With DFT (PBEsol), we obtain for Al1 C2 Nb1 (R$\bar{3}$m) a unit-cell volume (hexagonal axes, Z = 3) of 124.1 Å³ and a volume per atom of 10.34 Å³.
Calculations on Ag2AsPO6 (C2/m) with hybrid DFT (HSE06) yield a conventional cell volume of 490.1 Å³ and a number of formula units Z of 4.
Calculations on pyrite palladium diselenide with TM yield a cell volume V of 236.3 Å³, a number of atoms in the cell of 12 and a volume per atom of 19.69 Å³.
Calculations on Fe1 Zr3 (Cmcm) with DFT (r2SCAN) yield a cell volume (16 atoms) of 318.9 Å³.
With DFT (PBE), we obtain for TbMn2OsSi4 (Cmcm) a unit cell volume (Z = 4) of 460.5 Å³.
With DFT (r2SCAN), we obtain for As2 Fe1 Hf4 Ni1 (Pm) a volume of the unit cell (8 atoms) of 137.2 Å³.
Calculations on Cr2 Mo1 N3 (Immm) with DFT-LDA yield a unit cell volume (12 atoms) of 104.3 Å³.
With DFT (r2SCAN), we obtain for Ge1 Nb3 S6 (P6$_{3}$22) a cell volume V (Z = 2) of 396.8 Å³ and a volume per atom of 19.84 Å³.